DFT results

Rb5AmO4 [Pmmn, no. 59] was studied in r2SCAN+rVV10 shifted to the HSE06 gap, where its theoretical onset energy in excess of the band gap E_g equals 0.28 eV, its E_onset (direct absorption, α = 10/μm) equals 3.78 eV, its direct optical absorption coefficient α at λ = 589 nm equals 1.2 per μm and its limiting efficiency of a 0.5-micrometre-thick solar cell based on the direct absorption spectrum equals 17.7 %. Within r2SCAN shifted to the HSE06 gap, Al2Sn2S5 [Pna21, no. 33] is found to have a theoretical onset energy in excess of the band gap E_g of 0.09 eV, an E_onset (direct absorption, α = 10/μm) of 2.68 eV, a direct optical absorption coefficient α at λ = 589 nm of 0.00 per μm and a limiting efficiency of a 0.5-micrometre-thick solar cell based on the direct absorption spectrum of 12.2 %. Within r2SCAN shifted to the HSE06 gap + SOC, Rb2PtC2 [P-3m1, no. 164] is found to have a theoretical onset energy in excess of the band gap E_g of 0.00 eV and a limiting efficiency of a 0.5-micrometre-thick solar cell based on the direct absorption spectrum of 32.1 %. Ga3Al2P3S3 [Pmm2] was studied in r2SCAN shifted to the HSE06 gap, where its theoretical onset energy in excess of the band gap E_g equals 0.66 eV, its E_onset (direct absorption, α = 10/μm) equals 4.02 eV, its direct optical absorption coefficient α at λ = 589 nm equals 0.00 per μm and its limiting efficiency of a 0.5-micrometre-thick solar cell based on the direct absorption spectrum equals 1.9 %. Within r2SCAN shifted to the HSE06 gap + SOC, BaPb2Se3 [Immm] is found to have a theoretical onset energy in excess of the band gap E_g of 0.09 eV, an E_onset (direct absorption, α = 10/μm) of 1.76 eV, a direct optical absorption coefficient α at λ = 589 nm of 21 per μm and a limiting efficiency of a 0.5-micrometre-thick solar cell based on the direct absorption spectrum of 30.4 %. Within r2SCAN+rVV10 shifted to the HSE06 gap, InI2Br [P-1, no. 2] is found to have a theoretical onset energy in excess of the band gap E_g of 0.29 eV, an E_onset (direct absorption, α = 10/μm) of 3.17 eV, a direct optical absorption coefficient α at λ = 589 nm of 0.00 per μm and a limiting efficiency of a 0.5-micrometre-thick solar cell based on the direct absorption spectrum of 5.1 %. Co3(P2O7)2 [P21/c] was studied in r2SCAN+U shifted to the HSE06 gap, where its theoretical onset energy in excess of the band gap E_g equals 0.00 eV, its E_onset (direct absorption, α = 10/μm) equals 0.35 eV, its direct optical absorption coefficient α at λ = 589 nm equals 6.6 per μm and its limiting efficiency of a 0.5-micrometre-thick solar cell based on the direct absorption spectrum equals 5.4 %. Within r2SCAN shifted to the HSE06 gap, Li2TlHgF8 [I-4m2] is found to have a theoretical onset energy in excess of the band gap E_g of 0.06 eV, an E_onset (direct absorption, α = 10/μm) of 1.88 eV, a direct optical absorption coefficient α at λ = 589 nm of 23 per μm and a limiting efficiency of a 0.5-micrometre-thick solar cell based on the direct absorption spectrum of 24.2 %. tungsten(III) chloride [P1, no. 1] was studied in r2SCAN+U+rVV10 shifted to the HSE06 gap, where its theoretical onset energy in excess of the band gap E_g equals 0.19 eV, its E_onset (direct absorption, α = 10/μm) equals 2.03 eV, its direct optical absorption coefficient α at λ = 589 nm equals 15 per μm and its limiting efficiency of a 0.5-micrometre-thick solar cell based on the direct absorption spectrum equals 24.9 %. Within r2SCAN+rVV10 shifted to the HSE06 gap, SnNbCl6 [C2/m, no. 12] is found to have a theoretical onset energy in excess of the band gap E_g of 0.20 eV, an E_onset (direct absorption, α = 10/μm) of 1.31 eV, a direct optical absorption coefficient α at λ = 589 nm of 0.00 per μm and a limiting efficiency of a 0.5-micrometre-thick solar cell based on the direct absorption spectrum of 18.8 %. In12Ga4Ir2O15 [Pnn2] was studied in r2SCAN shifted to the HSE06 gap, where its theoretical onset energy in excess of the band gap E_g equals 0.13 eV, its E_onset (direct absorption, α = 10/μm) equals 2.94 eV, its direct optical absorption coefficient α at λ = 589 nm equals 0.00 per μm and its limiting efficiency of a 0.5-micrometre-thick solar cell based on the direct absorption spectrum equals 11.8 %. Within r2SCAN+U shifted to the HSE06 gap, GaCrRuO6 [P42nm, no. 102] is found to have a theoretical onset energy in excess of the band gap E_g of 0.02 eV, an E_onset (direct absorption, α = 10/μm) of 1.92 eV, a direct optical absorption coefficient α at λ = 589 nm of 54 per μm and a limiting efficiency of a 0.5-micrometre-thick solar cell based on the direct absorption spectrum of 24.7 %. CrTiVSe4 [Cm, no. 8] was studied in r2SCAN shifted to the HSE06 gap, where its theoretical onset energy in excess of the band gap E_g equals 0.20 eV, its E_onset (direct absorption, α = 10/μm) equals 1.40 eV, its direct optical absorption coefficient α at λ = 589 nm equals 25 per μm and its limiting efficiency of a 0.5-micrometre-thick solar cell based on the direct absorption spectrum equals 27.3 %. Within r2SCAN shifted to the HSE06 gap + SOC, Hf2RuPdBi2 [I-42d, no. 122] is found to have a theoretical onset energy in excess of the band gap E_g of 0.09 eV, an E_onset (direct absorption, α = 10/μm) of 1.59 eV, a direct optical absorption coefficient α at λ = 589 nm of 32 per μm and a limiting efficiency of a 0.5-micrometre-thick solar cell based on the direct absorption spectrum of 17.4 %. Within r2SCAN shifted to the HSE06 gap, Sr2YBiCu2O7 [Ima2, no. 46] is found to have a theoretical onset energy in excess of the band gap E_g of 0.02 eV, an E_onset (direct absorption, α = 10/μm) of 2.68 eV, a direct optical absorption coefficient α at λ = 589 nm of 0.00 per μm and a limiting efficiency of a 0.5-micrometre-thick solar cell based on the direct absorption spectrum of 18.3 %. Within r2SCAN shifted to the HSE06 gap, BaCeTcN4 [P21/m, no. 11] is found to have a theoretical onset energy in excess of the band gap E_g of 0.11 eV, an E_onset (direct absorption, α = 10/μm) of 2.09 eV, a direct optical absorption coefficient α at λ = 589 nm of 10 per μm and a limiting efficiency of a 0.5-micrometre-thick solar cell based on the direct absorption spectrum of 22.2 %. C6H6Br2Cl2CuN4 [C2/c] was studied in r2SCAN+rVV10 shifted to the HSE06 gap, where its theoretical onset energy in excess of the band gap E_g equals 0.04 eV, its E_onset (direct absorption, α = 10/μm) equals 2.71 eV, its direct optical absorption coefficient α at λ = 589 nm equals 0.00 per μm and its limiting efficiency of a 0.5-micrometre-thick solar cell based on the direct absorption spectrum equals 8.3 %. wurtzite-derived orthorhombic zinc tin nitride [Pna21, no. 33] was studied in r2SCAN shifted to the HSE06 gap, where its theoretical onset energy in excess of the band gap E_g equals 0.04 eV, its E_onset (direct absorption, α = 10/μm) equals 2.43 eV, its direct optical absorption coefficient α at λ = 589 nm equals 8.4 per μm and its limiting efficiency of a 0.5-micrometre-thick solar cell based on the direct absorption spectrum equals 32.3 %. Within r2SCAN+rVV10 shifted to the HSE06 gap, Cs2Li2ZrTe4 [C222] is found to have a theoretical onset energy in excess of the band gap E_g of 0.39 eV, an E_onset (direct absorption, α = 10/μm) of 3.04 eV, a direct optical absorption coefficient α at λ = 589 nm of 0.00 per μm and a limiting efficiency of a 0.5-micrometre-thick solar cell based on the direct absorption spectrum of 8.3 %. Cs2ZrP2 [Ibam, no. 72] was studied in r2SCAN+rVV10 shifted to the HSE06 gap, where its theoretical onset energy in excess of the band gap E_g equals 0.01 eV, its E_onset (direct absorption, α = 10/μm) equals 1.79 eV and its limiting efficiency of a 0.5-micrometre-thick solar cell based on the direct absorption spectrum equals 32.7 %. SnGeTe2 [Pnma] was studied in r2SCAN+rVV10 shifted to the HSE06 gap, where its theoretical onset energy in excess of the band gap E_g equals 0.39 eV, its E_onset (direct absorption, α = 10/μm) equals 1.67 eV, its direct optical absorption coefficient α at λ = 589 nm equals 29 per μm and its limiting efficiency of a 0.5-micrometre-thick solar cell based on the direct absorption spectrum equals 14.2 %. Within r2SCAN+rVV10 shifted to the HSE06 gap, SmTeI [Pmmn, no. 59] (remark: 4f levels left out) is found to have a theoretical onset energy in excess of the band gap E_g of 0.67 eV, an E_onset (direct absorption, α = 10/μm) of 2.87 eV, a direct optical absorption coefficient α at λ = 589 nm of 0.00 per μm and a limiting efficiency of a 0.5-micrometre-thick solar cell based on the direct absorption spectrum of 7.4 %. Within r2SCAN shifted to the HSE06 gap, Ba5Ir2O10 [C2221, no. 20] is found to have a theoretical onset energy in excess of the band gap E_g of 0.00 eV, an E_onset (direct absorption, α = 10/μm) of 1.42 eV, a direct optical absorption coefficient α at λ = 589 nm of 7.9 per μm and a limiting efficiency of a 0.5-micrometre-thick solar cell based on the direct absorption spectrum of 33.1 %. Within r2SCAN shifted to the HSE06 gap, K2CdSn [Cmcm, no. 63] is found to have a theoretical onset energy in excess of the band gap E_g of 0.34 eV, an E_onset (direct absorption, α = 10/μm) of 1.52 eV, a direct optical absorption coefficient α at λ = 589 nm of 51 per μm and a limiting efficiency of a 0.5-micrometre-thick solar cell based on the direct absorption spectrum of 3.7 %. YbReO3 [Pnma, no. 62] was studied in r2SCAN shifted to the HSE06 gap, where its theoretical onset energy in excess of the band gap E_g equals 0.04 eV, its E_onset (direct absorption, α = 10/μm) equals 1.34 eV, its direct optical absorption coefficient α at λ = 589 nm equals 67 per μm and its limiting efficiency of a 0.5-micrometre-thick solar cell based on the direct absorption spectrum equals 31.8 %. C10H10S8 [P-1] was studied in r2SCAN+rVV10 shifted to the HSE06 gap, where its theoretical onset energy in excess of the band gap E_g equals 0.05 eV, its E_onset (direct absorption, α = 10/μm) equals 3.05 eV, its direct optical absorption coefficient α at λ = 589 nm equals 0.00 per μm and its limiting efficiency of a 0.5-micrometre-thick solar cell based on the direct absorption spectrum equals 8.6 %. FrAgPuSe3 [Cmcm] was studied in r2SCAN+rVV10 shifted to the HSE06 gap, where its theoretical onset energy in excess of the band gap E_g equals 0.33 eV, its E_onset (direct absorption, α = 10/μm) equals 1.53 eV, its direct optical absorption coefficient α at λ = 589 nm equals 21 per μm and its limiting efficiency of a 0.5-micrometre-thick solar cell based on the direct absorption spectrum equals 22.2 %. Within r2SCAN+rVV10 shifted to the HSE06 gap, Ba3Te2S [Immm, no. 71] is found to have a theoretical onset energy in excess of the band gap E_g of 0.38 eV, an E_onset (direct absorption, α = 10/μm) of 2.95 eV, a direct optical absorption coefficient α at λ = 589 nm of 0.00 per μm and a limiting efficiency of a 0.5-micrometre-thick solar cell based on the direct absorption spectrum of 7.8 %. Within r2SCAN+rVV10 shifted to the HSE06 gap, K2Np2VS6 [C2/m] is found to have a theoretical onset energy in excess of the band gap E_g of 0.05 eV, an E_onset (direct absorption, α = 10/μm) of 2.15 eV, a direct optical absorption coefficient α at λ = 589 nm of 9.2 per μm and a limiting efficiency of a 0.5-micrometre-thick solar cell based on the direct absorption spectrum of 30.5 %. Within r2SCAN+rVV10 shifted to the HSE06 gap, NaCu2NpCl8 [P-1, no. 2] is found to have a theoretical onset energy in excess of the band gap E_g of 0.11 eV, an E_onset (direct absorption, α = 10/μm) of 1.06 eV, a direct optical absorption coefficient α at λ = 589 nm of 2.5 per μm and a limiting efficiency of a 0.5-micrometre-thick solar cell based on the direct absorption spectrum of 24.7 %. Within r2SCAN+U+rVV10 shifted to the HSE06 gap, CsNa2WBr8 [P-1, no. 2] is found to have a theoretical onset energy in excess of the band gap E_g of 0.20 eV, an E_onset (direct absorption, α = 10/μm) of 1.64 eV, a direct optical absorption coefficient α at λ = 589 nm of 10 per μm and a limiting efficiency of a 0.5-micrometre-thick solar cell based on the direct absorption spectrum of 27.5 %. lead(II) oxide [Imm2, no. 44] was studied in r2SCAN+rVV10 shifted to the HSE06 gap, where its theoretical onset energy in excess of the band gap E_g equals 0.45 eV, its E_onset (direct absorption, α = 10/μm) equals 2.63 eV, its direct optical absorption coefficient α at λ = 589 nm equals 0.00 per μm and its limiting efficiency of a 0.5-micrometre-thick solar cell based on the direct absorption spectrum equals 12.7 %.